crystal & space group & system & method & remark & result \\
\hline
CaYAuS3 & Cmcm & - & DFT-r2SCAN & - & mean Bader basin volume V$_{Bader}$ of Ca 14.0 Å3; mean Bader basin volume V$_{Bader}$ of Y 14.2 Å3; mean Bader basin volume V$_{Bader}$ of Au 21.7 Å3; mean Bader basin volume V$_{Bader}$ of S 26.9 Å3 \\
natroxalate (sodium oxalate) & - & - & DFT-r2SCAN & - & single-axis rms displacement u$_{rms}$ (Na, 0 K) 0.067 Å; single-axis rms displacement u$_{rms}$ (C, 0 K) 0.056 Å; single-axis rms displacement u$_{rms}$ (O, 0 K) 0.068 Å \\
CsLi$_{2}$OsCl$_{8}$ & P$\bar{1}$, triclinic & - & r2SCAN+rVV10 & - & ΔE to next VB (same spin) 0.01 eV \\
YRu$_{4}$P$_{12}$ & Im$\bar{3}$, cubic & Y 3d5/2 & DFT-HSE06 & - & binding energy below the Fermi energy 156.33 eV \\
AlSbSe$_{3}$(010) & Cmc2$_{1}$, orthorhombic & - & r2SCAN+rVV10 & - & surface formation energy 0.13 J m-2 \\
HgP$_{2}$ & R3m, rhombohedral & - & r2SCAN+rVV10 & - & in-plane (ab) electron effective mass 0.19 m0; m$_{e}$* along c 0.36 m0 \\
Ag$_{2}$Zn$_{3}$F$_{8}$ & C2/m, monoclinic & electrons in the conduction band & HSE06 + spin-orbit coupling & - & (S²σ/τ)_max at T = 300 K 3.0 ×10¹⁰ W/(m K² s); (S²σ/τ)_max at T = 600 K 8.3 ×10¹⁰ W/(m K² s); (S²σ/τ)_max at T = 900 K 15 ×10¹⁰ W/(m K² s) \\
AgMgMnCl$_{6}$ & P$\bar{3}$1c, trigonal & - & r2SCAN+U & - & Cl NQCC (absolute value) 23.3 MHz; frequency of the uppermost Cl NQR line 13.4 MHz \\
Mg$_{8}$Zn$_{2}$In & Immm, orthorhombic & - & DFT-r2SCAN & - & reflectivity (450 nm) 83 %; reflectivity (550 nm) 82 %; reflectivity (633 nm) 81 %; reflectivity (650 nm) 81 % \\
AgCuHgSnS4 & I-4 & - & DFT-r2SCAN & - & B$_{0}$ 64 GPa \\
Na$_{2}$Cd$_{2}$IrO$_{6}$ & C2/m, monoclinic & - & DFT-HSE06 & - & calculated energy band gap 1.57 eV \\
Ba$_{2}$Au$_{7}$Ga & P$\bar{4}$m2, tetragonal & - & DFT-r2SCAN & - & electron occupation of the 5p subshell per barium atom 6.0; E$_{F}$-referenced center of mass of the occupied Ba 5p partial DOS -13.69 eV; electron occupation of the 5d subshell per gold atom 9.8; E$_{F}$-referenced center of mass of the occupied Au 5d partial DOS -4.29 eV; electron occupation of the 4s subshell per gallium atom 1.6; E$_{F}$-referenced center of mass of the occupied Ga 4s partial DOS -5.85 eV \\
Ni$_{2}$AlP & P2$_{1}$/c, monoclinic & - & DFT-PBEsol & - & formation energy -0.62 eV/atom \\
Y$_{2}$MgCu & Cmcm, orthorhombic & - & DFT-r2SCAN & - & DOS at the Fermi level 0.82 per eV per atom \\
NaNbB4 & P6/mmm & - & DFT-r2SCAN & - & intraband plasma frequency 2.90 eV; square root of the mean-square Fermi velocity 7.06 ×10⁵ m/s; product of resistivity and mean free path 43.6 ×10⁻¹⁶ Ω m²; plasma frequency along the direction where it is lowest 1.11 eV; largest principal plasma frequency 3.46 eV; resistivity × MFP along the best axis 31.2 ×10⁻¹⁶ Ω m² \\
P63/mmc Cr2AlC(0001) on R-3m YOF(0001) & - & - & r2SCAN+rVV10 & this method failed a lab check: work of separation & ideal work of separation (W$_{sep}$) 0.69 J m-2 \\
Ba$_{4}$Zn$_{3}$In & Pmm2, orthorhombic & - & DFT-r2SCAN & - & N_5d(E$_{F}$) of Ba in states/(eV·Ba atom) 0.95; N_3d(E$_{F}$) of Zn in states/(eV·Zn atom) 0.006; N_5s(E$_{F}$) of In in states/(eV·In atom) 0.014; N_5p(E$_{F}$) of In in states/(eV·In atom) 0.49 \\
WTa$_{6}$ & I4/mmm, tetragonal & - & DFT-PBEsol & - & D(E) averaged from about 0.2 eV below to about 0.2 eV above E$_{F}$ 1.152 states/eV per atom \\
CaSc(BO3)2 & R-3 & - & DFT-HSE06 & - & max. abs. magnetic moment per O atom (within atomic spheres) 0.12 μ_B \\
Na$_{2}$CaCeSe$_{4}$ & P2/m, monoclinic & - & r2SCAN+rVV10 & - & first-neighbor distance r(Ce–Se) 2.82 Å; first-neighbor distance r(Ca–Se) 2.93 Å; first-neighbor distance r(Na–Se) 2.96 Å \\
SrMnSbF & P4/nmm, tetragonal & - & DFT-r2SCAN & - & single-axis rms displacement u$_{rms}$ (Sr, 298 K) 0.101 Å; single-axis rms displacement u$_{rms}$ (Mn, 298 K) 0.103 Å; single-axis rms displacement u$_{rms}$ (Sb, 298 K) 0.096 Å; single-axis rms displacement u$_{rms}$ (F, 298 K) 0.108 Å \\
RbMgFe$_{2}$Br$_{8}$ & P1, triclinic & - & DFT-HSE06 & - & calculated direct band gap 2.24 eV \\
CdInAlTeSe$_{3}$ & P1, triclinic & - & r2SCAN+rVV10 & - & convex hull distance ΔE$_{hull}$ 27 meV per atom; cohesive energy 3.37 eV/atom; mass density 5.14 g/cm3; formation energy per atom including spin-orbit coupling -0.744 eV/atom \\
Zr$_{4}$PtCu & Cmmm, orthorhombic & - & DFT-r2SCAN & - & lightness (L*) 82; CIELAB a* 4; b* -2; CIELAB chroma C* 4 \\